Formula & Symmetry & Case & Method & Remark & Result \\
\hline
CaGe$_6$N$_8$ & Imm2, No. 44 & (100) slab & r2SCAN meta-GGA & - & surface energy 1.73 J/m2 \\
MgAt$_2$ & I-42d, No. 122 & - & DFT (PBEsol) & - & energy of formation -0.94 eV/atom \\
Gd$_2$TiO$_5$ & Pnma, No. 62 & - & r2SCAN meta-GGA & - & field gradient Vzz (Ti) -4.63 ×10²¹ V/m²; field gradient's asymmetry (Ti) 0.01; quadrupole coupling size (Ti) 27.7 MHz; highest NQR line (Ti) 5.93 MHz \\
BaScAs & P4/nmm, No. 129 & (101) slab, 7.9-Å-thick slab & HSE06 hybrid DFT & - & calculated band gap 0.00 eV \\
Ba3P3N7 & P2/c & - & r2SCAN meta-GGA & - & elastic constant (C11) 208 GPa; elastic constant (C12) 55.7 GPa; elastic constant (C13) 61.3 GPa; elastic constant (C22) 144 GPa; elastic constant (C23) 53.5 GPa; elastic constant (C33) 185 GPa \\
AgCuAl2O4 & P-6m2 & Er on Ag's site, in the growth that favours it most & r2SCAN with HSE06 band edges & further charges may be stable & formation energy with Fermi level at valence band top (charge +2) 4.08 eV; formation energy with Fermi level at valence band top (charge +1) 5.18 eV; formation energy with Fermi level at valence band top (charge 0) 6.79 eV \\
Dy2O3 & Ia-3 & interstitial Na, in the growth that favours it most & r2SCAN with HSE06 band edges & - & formation energy with Fermi level in mid gap 0.46 eV \\
Ca2Cu2SbP & P-6m2 & - & r2SCAN meta-GGA & - & elastic constant (C11) 158 GPa; elastic constant (C12) 55.2 GPa; elastic constant (C13) 32.2 GPa; elastic constant (C33) 83.5 GPa; elastic constant (C44) 35.0 GPa \\
Ba$_8$Au$_2$S & C2/m, No. 12 & - & r2SCAN meta-GGA & - & plasma frequency 1.47 eV; rms Fermi velocity 2.52 ×10⁵ m/s; resistivity times mean free path 61.7 ×10⁻¹⁶ Ω m²; lowest plasma frequency 1.11 eV; highest plasma frequency 1.96 eV; resistivity times mean free path along best axis 36.0 ×10⁻¹⁶ Ω m² \\
spinel ZnSc$_2$O$_4$ & - & (100) slab, terminated by half a plane of Zn, with Sc$_2$O$_4$ beneath & r2SCAN meta-GGA & - & outer atoms move out from slab middle (Zn) -0.85 Å \\
Pt$_6$Al$_2$B & Fm-3m, No. 225 & - & r2SCAN meta-GGA & - & states at Fermi level with spin-orbit coupling 0.38 per eV per atom; cohesive energy with spin-orbit coupling 5.47 eV/atom \\
Sr$_2$InGa & P4/mmm, No. 123 & - & r2SCAN meta-GGA & metallic, and in good metals electrons carry most of the heat & bulk over shear modulus 1.15; longitudinal sound speed 3.55 km/s; transverse sound speed 2.25 km/s; mean sound speed 2.48 km/s; Debye temperature 233 K; minimum lattice thermal conductivity 0.45 W/(m K) \\
MnTiMoO$_6$ & P4$_2$nm, No. 102 & - & r2SCAN+U & - & density 5.11 g/cm³ \\
Sr$_4$PBiO & I4mm, No. 107 & - & WC & - & calculated smallest direct gap 1.070 eV \\
Nb$_2$Fe$_3$Pt$_4$ & C2/m, No. 12 & - & r2SCAN meta-GGA & - & states at the Fermi level per eV per atom of its element (Nb 4d) 0.78; states at the Fermi level per eV per atom of its element (Fe 3d) 0.70; states at the Fermi level per eV per atom of its element (Pt 5d) 0.26 \\
LiYPtSn & F-43m, No. 216 & - & PET-OMAD-S (machine-learned potential) & - & longitudinal speed of sound in a polycrystal 4.137 km/s; transverse speed of sound in a polycrystal 2.213 km/s; elastic Debye temperature 278.4 K \\
MgSc5N6 & C2/m & - & r2SCAN meta-GGA & - & unscreened plasma energy of free electrons 2.96 eV; lowest plasmon 12.47 eV; sunlight absorbed by an opaque piece 67 %; daylight through a 10 nm film 65 %; width of hyperbolic range 0.00 eV; mean interband ε2 from 800 to 2500 nm 10 \\
Mn$_3$Pd$_4$Ga & I4/mmm, No. 139 & - & r2SCAN meta-GGA & - & log moment slope with log volume 0.34; hydrostatic bulk modulus 145 GPa \\
Ag$_5$Au$_2$Te$_4$ & C2/m, No. 12 & - & r2SCAN+rVV10 & - & absorption of a small sphere in water (400 to 700 nm) 8.8 μm²/μm³; absorption of a small sphere in water (700 to 1350 nm) 5.6 μm²/μm³ \\
Sb$_2$O(SO$_4$)(TeO$_3$) & P-1, No. 2 & - & r2SCAN meta-GGA & - & energy above hull 0.0 meV/atom; cohesive energy 4.11 eV/atom; density 4.78 g/cm³; formation energy with spin-orbit coupling -1.348 eV/atom \\
K$_3$AmF$_8$ & I4/mmm, No. 139 & - & r2SCAN meta-GGA & - & mean Bader charge (K) 0.91 e; mean Bader charge (Am) 2.87 e; mean Bader charge (F) -0.70 e \\
SrMg$_6$In$_4$ & P-6m2, No. 187 & - & DFT (PBEsol) & - & shear modulus 19 GPa; Young's modulus 49 GPa \\
As$_2$S$_2$Se & R3m, No. 160 & (0001) plane strained biaxially by +0.5% & HSE06+D3 & - & volume 21.2 Å³/atom \\
HfZr$_3$Cu$_4$ & Cm, No. 8 & - & r2SCAN meta-GGA & - & permittivity at 633 nm (ε1) -7.4; permittivity at 633 nm (ε2) 18 \\
Zn6Ge5SiAs12 & I-4 & wavelength: 630, thickness: 500, diameter: 5, bias: 0, gap: HSE06, bands: semilocal & HSE06, with r2SCAN's spin-orbit correction & - & calculated band gap in the photodiode 1.12 eV \\
SrCaCdBi$_2$ & Cmc2$_1$, No. 36 & - & r2SCAN+rVV10 & - & distance to the next valence band 0.22 eV \\
O3-NaTiO$_2$ & - & (0001) slab & DFT-LDA & - & surface energy 1.04 J/m2 \\
C15 ZrV$_2$ & Fd-3m, No. 227 & (311) slab & DFT (PBEsol) & - & surface energy 2.20 J/m2 \\
Zr$_2$Co$_2$In & P4/mbm, No. 127 & Mn at infinite dilution & r2SCAN meta-GGA & it replaces Co & heat of solution at saturation 0.90 eV; change of volume 4.9 Å³ per solute atom; solute moment 3.4 μB \\
LiNbO$_3$(11−20) covered by Pb(001) & - & - & r2SCAN+rVV10 & this method failed a lab check: a work of adhesion's change between two substrates & work of separation 0.37 J/m²; work of adhesion (at most twice the metal's surface energy) 0.37 J/m²; contact angle 102 degrees \\
Tl$_4$AgPu$_3$S$_8$ & R-3m, No. 166 & - & r2SCAN+rVV10 & - & nearest neighbours (Pu–S) 2.72 Å; nearest neighbours (Ag–S) 2.79 Å; nearest neighbours (Tl–S) 3.16 Å \\
K2Ti5Se8 & P2/m & double counting: fixed, bands: r2scan, kelvin: 600 & r2SCAN+DMFT at 600 K with a fixed double counting, paramagnetic & - & paramagnet's gap by DMFT 0.0 eV; paramagnet's largest lasting local moment along one axis by DMFT 0.60 μB; largest instantaneous local moment along one axis by DMFT 1.57 μB \\